Computed values

- ZrV3Co4Ge4 in Pm: DFT (r2SCAN) unit cell volume 159.3 Å³, number of formula units Z 1
- InAl3As3P in #156: DFT (r2SCAN) unit cell volume 188.5 Å³, number of atoms in the cell 8
- 3R-MoS2: GFN1-xTB (tight binding) (remark: doubtful: it relaxed to a cell whose proportions differ from the given one's by over 8%) cell volume V (hexagonal axes) 160.1 Å³, number of formula units Z 3, volume per atom 17.79 Å³
- SiGe2P4 in #11: PET-MAD-S 1.6 (machine-learned potential) unit-cell volume (Z = 2) 321.9 Å³